Calculated properties

Compound  Symmetry  Method  Remark  Result
tetragonal Fe₁₁Co₇Al₂  #115  r2SCAN meta-GGA  -  cell volume V 228.8 Å³; number of atoms in the cell 20
rhombohedral Ge₂SeS  #160  rev-vdW-DF2  -  cell volume V (hexagonal axes) 261.8 Å³; number of atoms in the cell 12
triclinic CsPuHCl₆  #1  r2SCAN+rVV10  -  cell volume V 279.4 Å³; number of formula units Z 1; volume per atom 31.04 Å³
hexagonal CoGe  #193  r2SCAN meta-GGA  -  cell volume V 161.9 Å³; number of atoms in the cell 12
LaYCu2O6  R32  GGA-PBEsol  -  cell volume V (hexagonal axes) 327.8 Å³; number of atoms in the cell 30
hexagonal GaCN₂  #194  PET-OMat-S (machine-learned potential)  -  cell volume V 94.86 Å³; number of formula units Z 2
rhombohedral CdHgS₂  #166  HSE06 hybrid DFT  -  cell volume V (hexagonal axes, 12 atoms) 247.7 Å³
hexagonal SrSnTe₃  #194  GGA-PBE  -  cell volume V (Z = 2) 345.7 Å³
triclinic Y₂CuGe₄O₁₂  #2  r2SCAN+U+rVV10  -  cell volume V (19 atoms) 247.6 Å³
monoclinic HfTiFe₁₀  #12  r2SCAN meta-GGA  doubtful  cell volume V 303.0 Å³; number of formula units Z 2
orthorhombic La₂Cu₅Ga  #63  r2SCAN meta-GGA  -  cell volume V (Z = 4) 598.4 Å³; volume per atom 18.70 Å³
rhombohedral ZrMnZn₃Cu  #160  GGA-PBEsol  -  cell volume V (hexagonal axes, 18 atoms) 254.6 Å³; volume per atom 14.15 Å³
Pt3InAs5  Iba2  r2SCAN+rVV10  -  cell volume V (Z = 16) 2660 Å³
tetragonal AgGaS₂  -  DFT-LDA  -  cell volume V 327.6 Å³; number of formula units Z 4
monoclinic Sn₃B₄O₉  #14  r2SCAN meta-GGA  -  cell volume V (64 atoms) 847.4 Å³; volume per atom 13.24 Å³
NiAl3  R-3m  EAM (force field)  doubtful: it relaxed to a cell whose proportions differ from the given one's by over 8%  cell volume V (hexagonal axes, Z = 3) 169.9 Å³; volume per atom 14.16 Å³
triclinic SrRhF₇  #2  r2SCAN meta-GGA  -  cell volume V (Z = 2) 261.7 Å³
RhPt2Cu5  I4/mmm  GGA-PBEsol  -  cell volume V 202.5 Å³; number of formula units Z 2
orthorhombic Sc₂CoNi₂Si  #63  r2SCAN meta-GGA  -  cell volume V (Z = 4) 323.3 Å³
V-phase Ti₄Ni₄Si₇  -  GGA-PBE  -  cell volume V 782.4 Å³; number of atoms in the cell 60
SrPd2Tl2  I4/mmm  r2SCAN meta-GGA  -  cell volume V 252.2 Å³; number of atoms in the cell 10; volume per atom 25.22 Å³
orthorhombic NaCaAsO₄  #62  GGA-PBE  -  cell volume V (28 atoms) 413.9 Å³; volume per atom 14.78 Å³
trigonal Ge₃Si₂C  #156  SevenNet-0 (machine-learned potential)  doubtful: it relaxed to a cell whose proportions differ from the given one's by over 8%  cell volume V (Z = 1) 104.9 Å³; volume per atom 17.49 Å³
GaScAl3N5  P1  r2SCAN meta-GGA  -  cell volume V 113.5 Å³; number of formula units Z 1; volume per atom 11.35 Å³
cubic Hf₄GeSn₃  #215  GGA-PBEsol  -  cell volume V 255.7 Å³; number of formula units Z 1
orthorhombic KAuS  #63  PET-OMAD-S (machine-learned potential)  -  cell volume V 323.2 Å³; number of formula units Z 4
cubic In₃AlAs₄  #215  r2SCAN+rVV10  -  cell volume V (8 atoms) 213.0 Å³
orthorhombic TiNb₃B₄  #25  GGA-PBEsol  -  cell volume V 88.05 Å³; number of formula units Z 1; volume per atom 11.01 Å³
orthorhombic Sc₃Fe₂Si₃  #63  GGA-PBEsol  -  cell volume V 489.0 Å³; number of atoms in the cell 32; volume per atom 15.28 Å³
TiVF6  P312  r2SCAN+U  -  cell volume V (8 atoms) 98.72 Å³
tetragonal Ti₃Cu₂Al  #123  PET-OMat-S (machine-learned potential)  -  cell volume V 89.88 Å³; number of atoms in the cell 6
beta-HgS  #216  Stillinger-Weber (force field)  -  cell volume V 201.0 Å³; number of formula units Z 4